We ran r2SCAN+rVV10 on ScTe in P-6m2 and found that its interband ε2 at 0.5 eV is 1.8, its interband ε2 at 0.75 eV is 4.4, its interband ε2 at 1 eV is 8.8, its interband ε2 at 1.25 eV is 12, its interband ε2 at 1.5 eV is 9.5 and its interband ε2 at 2 eV is 7.5.

We ran DFT-r2SCAN on La2SnSi2 in Cmmm and found that its interband ε2 at 0.5 eV is 36, its interband ε2 at 0.75 eV is 30, its interband ε2 at 1 eV is 28, its interband ε2 at 1.25 eV is 26, its interband ε2 at 1.5 eV is 27 and its interband ε2 at 2 eV is 25.

We ran DFT-r2SCAN on η-Hf3N2 and found that its interband ε2 at 3 eV is 9.1 and its interband ε2 at 5 eV is 4.9.

We ran DFT-r2SCAN on YPdAl2 in Cmcm and found that its interband ε2 at 0.5 eV is 45, its interband ε2 at 0.75 eV is 29, its interband ε2 at 1 eV is 18, its interband ε2 at 1.25 eV is 26, its interband ε2 at 1.5 eV is 29 and its interband ε2 at 2 eV is 18.

We ran DFT-r2SCAN on Ca2Cu4Ga5 in Immm and found that its interband ε2 at 0.5 eV is 62, its interband ε2 at 0.75 eV is 55, its interband ε2 at 1 eV is 45, its interband ε2 at 1.25 eV is 34, its interband ε2 at 1.5 eV is 23 and its interband ε2 at 2 eV is 18.

We ran DFT-r2SCAN on Ca5MgIn6 in Immm and found that its interband ε2 at 3 eV is 9.3 and its interband ε2 at 5 eV is 4.3.

When NaLi2In6 in Immm is calculated with DFT-r2SCAN, the interband ε2 at 3 eV is 15 and the interband ε2 at 5 eV is 2.8.

We ran r2SCAN+rVV10 on Bi in C2/m and found that its interband ε2 at 0.5 eV is 34, its interband ε2 at 0.75 eV is 22, its interband ε2 at 1 eV is 18, its interband ε2 at 1.25 eV is 16, its interband ε2 at 1.5 eV is 17 and its interband ε2 at 2 eV is 17.

We ran DFT-r2SCAN on Tb5Mg24 in I-43m and found that its interband ε2 at 0.5 eV is 125, its interband ε2 at 0.75 eV is 77, its interband ε2 at 1 eV is 42, its interband ε2 at 1.25 eV is 34, its interband ε2 at 1.5 eV is 30 and its interband ε2 at 2 eV is 16.

When YPd2Sn in P21/m is calculated with DFT-r2SCAN, the interband ε2 at 0.5 eV is 45, the interband ε2 at 0.75 eV is 26, the interband ε2 at 1 eV is 29, the interband ε2 at 1.25 eV is 27, the interband ε2 at 1.5 eV is 19 and the interband ε2 at 2 eV is 10.

We ran DFT-r2SCAN on Nb2Co3Rh3 in Pmmm and found that its interband ε2 at 0.5 eV is 36, its interband ε2 at 0.75 eV is 25, its interband ε2 at 1 eV is 21, its interband ε2 at 1.25 eV is 30, its interband ε2 at 1.5 eV is 40 and its interband ε2 at 2 eV is 49.

We ran DFT-r2SCAN on ZrNb3Ru4 in Pmmm and found that its interband ε2 at 0.5 eV is 84, its interband ε2 at 0.75 eV is 40, its interband ε2 at 1 eV is 26, its interband ε2 at 1.25 eV is 21, its interband ε2 at 1.5 eV is 20 and its interband ε2 at 2 eV is 23.

We ran DFT-r2SCAN on Sc2Cu3Ga in Fmmm and found that its interband ε2 at 0.5 eV is 87, its interband ε2 at 0.75 eV is 57, its interband ε2 at 1 eV is 32, its interband ε2 at 1.25 eV is 19, its interband ε2 at 1.5 eV is 18 and its interband ε2 at 2 eV is 11.

We ran DFT-r2SCAN on La2ScGa in P21/m and found that its interband ε2 at 3 eV is 13 and its interband ε2 at 5 eV is 5.4.

When ordered TiIn0.2Ga0.8 in P4/mmm is calculated with DFT-r2SCAN, the interband ε2 at 3 eV is 13 and the interband ε2 at 5 eV is 14.

We ran DFT-r2SCAN on CaY2Ag2 in P4/mbm and found that its interband ε2 at 3 eV is 4.3 and its interband ε2 at 5 eV is 4.2.

When MgPd3Sn in C2/c is calculated with DFT-r2SCAN, the interband ε2 at 3 eV is 6.9 and the interband ε2 at 5 eV is 5.5.

When Ca3Mg2Al7 in R-3m is calculated with DFT-r2SCAN, the interband ε2 at 0.5 eV is 83, the interband ε2 at 0.75 eV is 59, the interband ε2 at 1 eV is 42, the interband ε2 at 1.25 eV is 35, the interband ε2 at 1.5 eV is 26 and the interband ε2 at 2 eV is 24.

When CaAu2Ga2 in I4/mmm is calculated with DFT-r2SCAN, the interband ε2 at 3 eV is 4.8 and the interband ε2 at 5 eV is 5.8.

When ZrTaN in P4/nmm is calculated with DFT-r2SCAN, the interband ε2 at 3 eV is 7.9 and the interband ε2 at 5 eV is 7.6.

When Zr2Fe2Al in Cmmm is calculated with DFT-r2SCAN, the interband ε2 at 3 eV is 17 and the interband ε2 at 5 eV is 9.1.

We ran DFT-r2SCAN on Mg2NiIn2 in I41/amd and found that its interband ε2 at 3 eV is 10 and its interband ε2 at 5 eV is 3.3.

When Nb3PdC in Cmcm is calculated with DFT-r2SCAN, the interband ε2 at 3 eV is 14 and the interband ε2 at 5 eV is 14.

When Rh6PtGa in C2/m is calculated with DFT-r2SCAN, the interband ε2 at 3 eV is 15 and the interband ε2 at 5 eV is 5.3.

When SnAsN in P21/c is calculated with r2SCAN+rVV10, the interband ε2 at 0.5 eV is 0.17, the interband ε2 at 0.75 eV is 0.12, the interband ε2 at 1 eV is 0.70, the interband ε2 at 1.25 eV is 1.8, the interband ε2 at 1.5 eV is 5.6 and the interband ε2 at 2 eV is 20.

When SrPd3Zn2 in P6/mmm is calculated with DFT-r2SCAN, the interband ε2 at 3 eV is 6.9 and the interband ε2 at 5 eV is 4.6.

We ran DFT-r2SCAN on MgPd8 in I4/mmm and found that its interband ε2 at 3 eV is 9.4 and its interband ε2 at 5 eV is 5.3.

When Y2Pd3Si2 in C2/m is calculated with DFT-r2SCAN, the interband ε2 at 0.5 eV is 51, the interband ε2 at 0.75 eV is 47, the interband ε2 at 1 eV is 27, the interband ε2 at 1.25 eV is 19, the interband ε2 at 1.5 eV is 17 and the interband ε2 at 2 eV is 16.

When LaCu4P3 in P4/mmm is calculated with DFT-r2SCAN, the interband ε2 at 0.5 eV is 40, the interband ε2 at 0.75 eV is 38, the interband ε2 at 1 eV is 23, the interband ε2 at 1.25 eV is 20, the interband ε2 at 1.5 eV is 13 and the interband ε2 at 2 eV is 7.6.

When RhV2S6 in C2/m is calculated with r2SCAN+rVV10, the interband ε2 at 3 eV is 12 and the interband ε2 at 5 eV is 8.6.

When Na3PdH4 in Pmn21 is calculated with DFT-r2SCAN, the interband ε2 at 3 eV is 0.87 and the interband ε2 at 5 eV is 3.4.

We ran DFT-r2SCAN on VWMo2 in P4/mmm and found that its interband ε2 at 0.5 eV is 25, its interband ε2 at 0.75 eV is 25, its interband ε2 at 1 eV is 35, its interband ε2 at 1.25 eV is 37, its interband ε2 at 1.5 eV is 32 and its interband ε2 at 2 eV is 26.